First-principles data

| Crystal | Symmetry | Functional | Result |
|---|---|---|---|
| HfZrTi₂O₈ | C2/m, no. 12 | SevenNet-0+D3(BJ) (machine-learned potential) | volume of the unit cell (24 atoms) 280.4 Å³; volume per atom 11.68 Å³ |
| ScOsSi | Pnma, no. 62 | r2SCAN meta-GGA | cell volume V (12 atoms) 192.5 Å³ |
| BaPbTi₂O₆ | Pmm2, no. 25 | MACE-MPA-0 (machine-learned potential) | volume of the unit cell 138.6 Å³; number of formula units Z 1; volume per atom 13.86 Å³ |
| NdBr₃ | Cmcm, no. 63 | r2SCAN+rVV10 | conventional cell volume 477.1 Å³; number of formula units Z 4 |
| BaAl2ZrO6 | R32 | rigid-ion Morse (force field) | cell volume (hexagonal axes, 30 atoms) 327.8 Å³ |
| Sn₂Ge₃Se₅ | Immm, no. 71 | DFT (PBEsol) | volume of the unit cell 467.2 Å³; number of formula units Z 2 |
| Mg₂CuAlTe₄ | I-42m, no. 121 | r2SCAN meta-GGA | volume of the unit cell (16 atoms) 487.3 Å³; volume per atom 30.46 Å³ |
| Cd2Zn4STeSe4 | Cm | PET-OMat-S (machine-learned potential) | volume of the unit cell (24 atoms) 625.2 Å³ |